First-principles data

According to HSE06 hybrid DFT, AlFeCuO4 [C2221] has a sizes of the largest moments within atomic spheres (Fe) of 4.01 μB, a sizes of the largest moments within atomic spheres (Cu) of 0.76 μB and a sizes of the largest moments within atomic spheres (O) of 0.21 μB.